Computed values

r²SCAN predicts that Mg7PtGe2 (P3m1, trigonal) has an electrons per atom (filled shells, Pt 5d) of 9.5, a band centre from the Fermi level (filled shells, Pt 5d) of -3.47 eV, an electrons per atom (filled shells, Ge 4s) of 1.7, a band centre from the Fermi level (filled shells, Ge 4s) of -8.57 eV, an electrons per atom (filled shells, Ge 4p) of 4.5 and a band centre from the Fermi level (filled shells, Ge 4p) of -2.40 eV.
r²SCAN predicts that Ba2Ag5Sn3 (Ibam) has an electrons per atom (filled shells, Sn 5p) of 3.5 and a band centre from the Fermi level (filled shells, Sn 5p) of -2.10 eV.
r²SCAN predicts that CrAsS (P213, cubic) has an electrons per atom (filled shells, S 3p) of 4.5 and a band centre from the valence band top (filled shells, S 3p) of -3.73 eV.
r²SCAN predicts that LaNiPtAl5 (Imm2, orthorhombic) has an electrons per atom (filled shells, La 5d) of 2.2, a band centre from the Fermi level (filled shells, La 5d) of -2.48 eV, an electrons per atom (filled shells, La 4f) of 0.2, a band centre from the Fermi level (filled shells, La 4f) of -1.59 eV, an electrons per atom (filled shells, Ni 3d) of 8.9 and a band centre from the Fermi level (filled shells, Ni 3d) of -2.44 eV.
r²SCAN predicts that La2PtCuGe2 (P-6m2, hexagonal) has an electrons per atom (filled shells, La 5d) of 2.0, a band centre from the Fermi level (filled shells, La 5d) of -2.33 eV, an electrons per atom (filled shells, La 4f) of 0.2, a band centre from the Fermi level (filled shells, La 4f) of -1.51 eV, an electrons per atom (filled shells, Pt 5d) of 8.9 and a band centre from the Fermi level (filled shells, Pt 5d) of -3.42 eV.
r²SCAN gives Ni4ZnSi (C2/m, monoclinic) an electrons per atom (filled shells, Ni 3d) of 9.0, a band centre from the Fermi level (filled shells, Ni 3d) of -1.96 eV, an electrons per atom (filled shells, Zn 3d) of 10, a band centre from the Fermi level (filled shells, Zn 3d) of -7.47 eV, an electrons per atom (filled shells, Si 3p) of 3.1 and a band centre from the Fermi level (filled shells, Si 3p) of -5.31 eV.
r2SCAN+U predicts that Rb2PdPu3O12 (R-3) has an electrons per atom (filled shells, Pu 5f) of 4.8, a band centre from the valence band top (filled shells, Pu 5f) of -1.99 eV, an electrons per atom (filled shells, O 2p) of 4.5 and a band centre from the valence band top (filled shells, O 2p) of -2.77 eV.
r²SCAN gives NbW3Be8 (P3m1, trigonal) an electrons per atom (filled shells, Nb 4d) of 4.1, a band centre from the Fermi level (filled shells, Nb 4d) of -2.13 eV, an electrons per atom (filled shells, W 5d) of 4.8 and a band centre from the Fermi level (filled shells, W 5d) of -2.35 eV.
r²SCAN predicts that Fe3Rh (Fm-3m, cubic) has an electrons per atom (filled shells, Fe 3d) of 6.7, a band centre from the Fermi level (filled shells, Fe 3d) of -2.72 eV, an electrons per atom (filled shells, Rh 4d) of 8.4 and a band centre from the Fermi level (filled shells, Rh 4d) of -3.21 eV.
r²SCAN predicts that LaFeNiAs2 (I-4m2) has an electrons per atom (filled shells, La 5d) of 2.2, an electrons per atom (filled shells, La 4f) of 0.2, a band centre from the Fermi level (filled shells, La 4f) of -1.81 eV, an electrons per atom (filled shells, Fe 3d) of 6.7, a band centre from the Fermi level (filled shells, Fe 3d) of -2.82 eV and an electrons per atom (filled shells, Ni 3d) of 8.9.
r2SCAN+rVV10 predicts that C16H18Cu3N2O18P4 (P-1, triclinic) has an electrons per atom (filled shells, C 2p) of 2.7, a band centre from the valence band top (filled shells, C 2p) of -5.32 eV, an electrons per atom (filled shells, P 3p) of 1.3, a band centre from the valence band top (filled shells, P 3p) of -5.83 eV, an electrons per atom (filled shells, O 2p) of 4.9 and a band centre from the valence band top (filled shells, O 2p) of -3.71 eV.
r2SCAN+rVV10 gives PuI4 (P-1, triclinic) an electrons per atom (filled shells, Pu 6d) of 2.3, an electrons per atom (filled shells, Pu 5f) of 5.1, a band centre from the valence band top (filled shells, Pu 5f) of -1.45 eV, an electrons per atom (filled shells, I 5p) of 5.1 and a band centre from the valence band top (filled shells, I 5p) of -1.64 eV.
r2SCAN+rVV10 predicts that C26H24Br2CuN4O8 (P-1) has an electrons per atom (filled shells, N 2p) of 3.7, a band centre from the valence band top (filled shells, N 2p) of -5.53 eV, an electrons per atom (filled shells, H 1s) of 0.6, a band centre from the valence band top (filled shells, H 1s) of -6.70 eV, an electrons per atom (filled shells, Cu 3d) of 9.3 and a band centre from the valence band top (filled shells, Cu 3d) of -1.91 eV.
r²SCAN predicts that MgPd14Sb (P4/mmm, tetragonal) has an electrons per atom (filled shells, Pd 4d) of 9.3, a band centre from the Fermi level (filled shells, Pd 4d) of -2.53 eV, an electrons per atom (filled shells, Sb 5s) of 1.5, a band centre from the Fermi level (filled shells, Sb 5s) of -10.41 eV, an electrons per atom (filled shells, Sb 5p) of 3.1 and a band centre from the Fermi level (filled shells, Sb 5p) of -4.98 eV.
r2SCAN+U gives Mg3NiO4 (Cmmm) an electrons per atom (filled shells, Ni 3d) of 8.2, a band centre from the valence band top (filled shells, Ni 3d) of -2.61 eV, an electrons per atom (filled shells, O 2p) of 5.5 and a band centre from the valence band top (filled shells, O 2p) of -2.60 eV.
r²SCAN gives Sc6NiSb2 (P-62m) an electrons per atom (filled shells, Sb 5p) of 4.0 and a band centre from the Fermi level (filled shells, Sb 5p) of -3.42 eV.
r²SCAN gives Au2Ga2Al (P63/mmc, hexagonal) an electrons per atom (filled shells, Au 5d) of 9.5, a band centre from the Fermi level (filled shells, Au 5d) of -5.67 eV, an electrons per atom (filled shells, Ga 4s) of 1.2, a band centre from the Fermi level (filled shells, Ga 4s) of -6.49 eV, an electrons per atom (filled shells, Ga 4p) of 2.1 and a band centre from the Fermi level (filled shells, Ga 4p) of -3.94 eV.
r²SCAN predicts that Sc5Zr5As6 (Amm2, orthorhombic) has an electrons per atom (filled shells, As 4p) of 3.8 and a band centre from the Fermi level (filled shells, As 4p) of -3.93 eV.
r²SCAN predicts that Nb2Ru3Pd3 (Pmmm) has an electrons per atom (filled shells, Nb 4d) of 4.0, a band centre from the Fermi level (filled shells, Nb 4d) of -3.05 eV, an electrons per atom (filled shells, Ru 4d) of 7.3, a band centre from the Fermi level (filled shells, Ru 4d) of -2.54 eV, an electrons per atom (filled shells, Pd 4d) of 9.1 and a band centre from the Fermi level (filled shells, Pd 4d) of -3.83 eV.
r²SCAN predicts that Sc2Zr3In3 (Pmmm) has an electrons per atom (filled shells, In 5p) of 2.4 and a band centre from the Fermi level (filled shells, In 5p) of -2.47 eV.
r²SCAN predicts that PdP2O6 (Pmna, orthorhombic) has an electrons per atom (filled shells, Pd 4d) of 8.5, a band centre from the valence band top (filled shells, Pd 4d) of -1.23 eV, an electrons per atom (filled shells, P 3p) of 1.1, a band centre from the valence band top (filled shells, P 3p) of -6.98 eV, an electrons per atom (filled shells, O 2p) of 4.9 and a band centre from the valence band top (filled shells, O 2p) of -4.46 eV.
r²SCAN gives PdPtAgZn (P4mm, tetragonal) an electrons per atom (filled shells, Zn 3d) of 10 and a band centre from the Fermi level (filled shells, Zn 3d) of -7.13 eV.
r2SCAN+rVV10 predicts that Y8Sn3SbTe4 (R-3m, rhombohedral) has an electrons per atom (filled shells, Y 4d) of 2.0, a band centre from the Fermi level (filled shells, Y 4d) of -2.74 eV, an electrons per atom (filled shells, Sn 5s) of 1.4, a band centre from the Fermi level (filled shells, Sn 5s) of -7.34 eV, an electrons per atom (filled shells, Sn 5p) of 3.3 and a band centre from the Fermi level (filled shells, Sn 5p) of -1.68 eV.
r²SCAN gives La6Au5In (Immm) an electrons per atom (filled shells, In 5s) of 1.2, a band centre from the Fermi level (filled shells, In 5s) of -5.43 eV, an electrons per atom (filled shells, In 5p) of 2.2 and a band centre from the Fermi level (filled shells, In 5p) of -1.57 eV.